Calculated properties

1. La2ZnZrO6 (R-3): r²SCAN principal EFG component Vzz at the O site -2.06 ×10²¹ V/m², η of the EFG at O 0.77, absolute value of the nuclear quadrupole coupling constant of oxygen 1.27 MHz, highest nuclear quadrupole resonance frequency of oxygen 0.350 MHz
2. AgGaSeS (I2_12_12_1): r²SCAN Ag RMS displacement per axis at 298 K 0.183 Å, Ga RMS displacement per axis at 298 K 0.111 Å, Se RMS displacement per axis at 298 K 0.123 Å, S RMS displacement per axis at 298 K 0.119 Å
3. chalcopyrite BeSiN2 (I-42d), hole-type charge carriers: HSE06 + SOC peak τ-scaled power factor σS²/τ at 300 K 43 ×10¹⁰ W/(m K² s), peak τ-scaled power factor σS²/τ at 600 K 96 ×10¹⁰ W/(m K² s), peak τ-scaled power factor σS²/τ at 900 K 140 ×10¹⁰ W/(m K² s)
4. CaHfNi2 (P4/mmm): r²SCAN unscreened plasma frequency 4.58 eV, root mean square (RMS) electron velocity on the Fermi surface 4.89 ×10⁵ m/s, bulk resistivity × electron mean free path 12.0 ×10⁻¹⁶ Ω m², minimum plasma frequency 3.93 eV, maximum plasma frequency 4.88 eV, resistivity scaling figure of merit ρλ for the best axis 11.1 ×10⁻¹⁶ Ω m²
5. Mg11Ni2Mn7Ge10O40 (R-3m): r2SCAN+U crystallographic density Dx 4.86 g/cm^3, energy relative to competing phases 7 meV/atom
6. BaAgSF (P4/nmm), Pm on Ag's site, in the growth that favours it most: r2SCAN with HSE06 band edges charge-state +2 formation energy (EF at the VB maximum) -0.01 eV, charge-state 0 formation energy (EF at the VB maximum) 4.28 eV
7. Ba2MgIn (Cmcm): r²SCAN minimum magnesium–indium bond distance d_min 2.98 Å, minimum barium–indium bond distance d_min 3.73 Å
8. Sc8CoAg2 (C2/m): r²SCAN scandium 3d occupation number per atom 1.9, centroid of the occupied Sc 3d PDOS (EF = 0) -1.20 eV, cobalt 3d occupation number per atom 7.9, centroid of the occupied Co 3d PDOS (EF = 0) -2.09 eV, silver 4d occupation number per atom 9.7, centroid of the occupied Ag 4d PDOS (EF = 0) -5.44 eV
9. Sr4SnN4 (P-1): r2SCAN shifted to the HSE06 gap theoretical absorption onset relative to the band gap 0.27 eV, absorption threshold for vertical transitions at α = 10 μm⁻¹ 2.76 eV, direct optical absorption coefficient α at λ = 589 nm 2.1 per μm, ideal PCE at 0.5 μm absorber thickness (direct transitions only) 21.7 %
10. Fe5Sn(PO4)6 (R3): HSE06 high-frequency dielectric constant 3.30, refraction index 1.82, refractive index anisotropy (Δn) 0.045, R (below Eg) 0.084, electronic part of the polarisability (αel) 45.5 Å³ per formula unit
11. GaAlTeS (P3m1): r2SCAN+rVV10 and r2SCAN peak center of the strongest Raman line 152 cm^-1, percent area of the most intense Raman band 70, scattering efficiency of the strongest Raman line 3400 ×10⁻⁹ per cm per sr, Raman scattering efficiency integrated over the whole spectrum 4900 ×10⁻⁹ per cm per sr, ⟨ε∞⟩ 6.82
12. V4Si2N (Pbam): r²SCAN minimum vanadium–nitrogen bond distance d_min 1.98 Å, minimum vanadium–silicon bond distance d_min 2.47 Å